DFT results

| compound | symmetry | system | theory | remark | result |
|---|---|---|---|---|---|
| LBO (LBO) | Pna21, #33 | - | r2SCAN | - | max. phonon frequency 1568 cm^-1; highest LO phonon frequency at Γ 1568 cm^-1; ⟨ωph⟩ 668 cm^-1; TD derived from the average phonon frequency 1282 K; width of the largest phonon bandgap 115 cm^-1; zero-point energy (ZPE) 124.3 meV per atom |
| Pb2Hg4O(NO3)6 | Fd-3m | - | r2SCAN | - | atomic volume 15.1 A^3/atom |
| orthorhombic TaSi | Immm, #71 | (1 1 0) surface plane, Si termination above 2 Ta | r2SCAN | - | surface relaxation Δz of the outer Si atoms (relative to the slab center, outward positive) -0.06 Å |
| hexagonal ordered Sr0.5Ca0.5As | P-62m, #189 | at 300 K | r2SCAN+rVV10 | - | phononic part of the thermal conductivity 4.2 W/m-K; κL (isotopically pure) 4.2 W/m-K; lattice thermal conductivity κL for 100 nm grains 2.6 W/m-K; lattice component of thermal diffusivity 3.0 mm²/s; CV 1.40 MJ/(m³ K); heat-capacity-weighted anharmonic linewidth (% of frequency) 1.6 |
| monoclinic chromic chloride | - | - | r2SCAN+U+rVV10 | - | B0 24 GPa |
| tetragonal Rh4Ni | I4/m, #87 | - | r2SCAN | - | lowest zone-center optical phonon frequency (negative if imaginary) 156.0 cm^-1 |
| orthorhombic strontium tin oxide | Imma, #74 | O self-interstitial (O_i) | HSE06 | The perfect crystal gains by a distortion that a defect or a carrier set off in another calculation, so it is probably unstable at 0 K, and these numbers are for the undistorted form | ZPL of the conduction-band-to-defect transition (initial charge state +1) 2.55 eV; dFC (electron capture, initial charge state +1) 1.42 eV; avg. phonon energy (e⁻ capture at q = +1) 108 meV; classical barrier height Eb for radiationless electron capture at defect charge +1 0.22 eV; free-to-bound emission peak (radiative electron capture, initial q = +1) 1.12 eV; emission linewidth at 300 K for electron capture by the +1 charge state 0.94 eV |
| Si(001) contacted by Hf3Si2, with P segregation | - | - | r2SCAN | - | areal energy density of the interface 0.91 J/m^2 |
| Cu4HfTe4 | I-42m | - | r2SCAN+rVV10 and r2SCAN | - | elastic stiffness constant C11 86.1 GPa; elastic stiffness constant C12 43.4 GPa; elastic stiffness constant C13 46.3 GPa; elastic stiffness constant C33 97.2 GPa; elastic stiffness constant C44 33.3 GPa; elastic stiffness constant C66 40.2 GPa |
| AuSiAs | R-3 | temperature: 600, bands: hse06, doping: 21 | Boltzmann transport at a constant relaxation time (r2SCAN's bands fitted to HSE06's, with spin-orbit coupling) | - | p-type Seebeck coefficient S (CRTA, p = 10²¹ cm⁻³, T = 600 K) 97 uV/K; hole transport effective mass at 600 K and a carrier density of 10²¹ cm⁻³ 1.27 m_0; Nv*K* (p = 10²¹ cm⁻³, T = 600 K) 1.6; maximum p-type power factor at 600 K (τ = 10 fs) 24.2 μW/(cm K²); (S²σ)_max for hole doping along the highest-PF axis (CRTA, τ = 10 fs, T = 600 K) 32.0 μW/(cm K²); best-to-worst-axis S²σ ratio at 600 K, at the hole concentration that maximizes the best-axis S²σ 1.6 |
| trigonal caesium hexafluorozirconate | P-3m1, #164 | F vacancy (VF), in the growth that favours it most | r2SCAN with HSE06 band edges | - | defect formation energy at mid-gap -1.35 eV |
| orthorhombic La3FeO7 | Cmcm, #63 | - | r2SCAN+U | - | magnetic moment 0.29 Bohr magnetons per atom |